Simulation summary

Crystal  Symmetry  System  Theory  Remark  Result
Ba2NH  R-3m  H self-interstitial, in the growth environment that most promotes this defect  r²SCAN with HSE06 band edges  -  E_form at the VBM (q = +1) -1.23 eV; E_form at the VBM (q = -1) 2.12 eV
SrGa2Si2O8 feldspar  -  Ga-on-Si antisite defect, Wyckoff site 8f, x = 0.14, y = 0.42, z = 0.9, optimal growth conditions for forming this defect  r²SCAN with HSE06 band edges  From another starting structure this defect rearranged the whole cell, so a lower form exists, its energies are upper limits, and its levels may be wrong  E_form at the VBM (q = +2) 0.55 eV; E_form at the VBM (q = 0) 2.11 eV; E_form at the VBM (q = -1) 4.08 eV
Ge2S3  Pnma  Se on S's site, site 4c at 0.27 0.25 0.71, in the growth that favours it most  r²SCAN+rVV10 with HSE06 band edges  -  E_form at the VBM (q = 0) 0.09 eV
rock salt PbTe  -  Pb-on-Te antisite defect, in the growth environment that most promotes this defect  r²SCAN+rVV10 with HSE06 band edges  -  E_form at the VBM (q = +4) -0.14 eV; E_form at the VBM (q = +3) 0.51 eV; E_form at the VBM (q = +1) 1.01 eV; E_form at the VBM (q = 0) 1.47 eV; E_form at the VBM (q = -1) 1.95 eV; E_form at the VBM (q = -2) 2.44 eV
PtSi3As2  P1  Te-for-As substitution, lattice site 1a (0.44 0.69 0.31), growth environment most favourable for its incorporation  r²SCAN with HSE06 band edges  further charges may be stable  E_form at the VBM (q = +1) 0.42 eV; E_form at the VBM (q = 0) 1.17 eV
monoclinic ZrO2  P21/c  Ru on Zr's site, in the growth that favours it most  r²SCAN with HSE06 band edges  further charges may be stable  E_form at the VBM (q = -1) 4.46 eV; E_form at the VBM (q = -2) 8.40 eV; E_form at the VBM (q = -3) 13.28 eV
Ge2SiO6  C2/c  Cl-for-O substitution, Wyckoff site 8f, x = 0.25, y = 0.05, z = 0.71, optimal growth conditions for forming this defect  r²SCAN with HSE06 band edges  -  E_form at the VBM (q = +1) -1.75 eV; E_form at the VBM (q = 0) 2.46 eV; E_form at the VBM (q = -1) 5.93 eV
CuBS2  I-42d  Ho on Cu's site, in the growth that favours it most  r²SCAN with HSE06 band edges  further charges may be stable  E_form at the VBM (q = +2) 2.20 eV; E_form at the VBM (q = +1) 4.06 eV; E_form at the VBM (q = 0) 5.85 eV
ordered In0.75Ga0.25N  Cm  interstitial H, in the growth environment that most promotes this defect  r²SCAN with HSE06 band edges  -  E_form at the VBM (q = +1) -0.13 eV; E_form at the VBM (q = 0) 0.87 eV
Al4CO4  Cmc21  F on O's site, site 4a at 0 0.44 0.7, in the growth that favours it most  r²SCAN with HSE06 band edges  -  E_form at the VBM (q = +1) -2.37 eV; E_form at the VBM (q = -1) 6.81 eV
layered hexagonal MgMoN2  -  Co-for-Mg substitution, in the growth environment that most promotes this defect  r²SCAN with HSE06 band edges  -  E_form at the VBM (q = 0) 1.13 eV; E_form at the VBM (q = -1) 1.78 eV
CaIn2S4  Cccm  S self-interstitial, in the growth environment that most promotes this defect  r²SCAN with HSE06 band edges  further charges may be stable  E_form at the VBM (q = +4) -0.08 eV; E_form at the VBM (q = +3) -0.38 eV; E_form at the VBM (q = +2) -0.60 eV; E_form at the VBM (q = +1) 0.34 eV; E_form at the VBM (q = 0) 1.25 eV; E_form at the VBM (q = -1) 3.64 eV
brannerite-type ZnV2O6  C2/m  vacant Zn site, in the growth environment that most promotes this defect  r²SCAN with HSE06 band edges  -  E_form at the VBM (q = +4) -1.06 eV; E_form at the VBM (q = +3) -0.73 eV; E_form at the VBM (q = +2) 0.17 eV; E_form at the VBM (q = +1) 1.95 eV; E_form at the VBM (q = -2) 5.97 eV
K2LiAlP2  Ibam  P self-interstitial, in the growth environment that most promotes this defect  r²SCAN with HSE06 band edges  -  E_form at the VBM (q = +2) 1.10 eV; E_form at the VBM (q = +1) 1.14 eV; E_form at the VBM (q = 0) 1.97 eV; E_form at the VBM (q = -1) 3.31 eV
Ag2CdZn3Ga2S8  P1  Li-for-Cd substitution, in the growth environment that most promotes this defect  r²SCAN with HSE06 band edges  further charges may be stable  E_form at the VBM (q = +1) 1.22 eV; E_form at the VBM (q = 0) 0.95 eV; E_form at the VBM (q = -1) 1.35 eV
Na2CuH3  Cmce  vacant H site, at (0, 0.16, 0.95), Wyckoff 8f, μ_i from equilibrium with the crystal's decomposition phases  r²SCAN with HSE06 band edges  further charges may be stable  E_form at the VBM (q = +1) -0.61 eV; E_form at the VBM (q = 0) 1.14 eV; E_form at the VBM (q = -1) 3.72 eV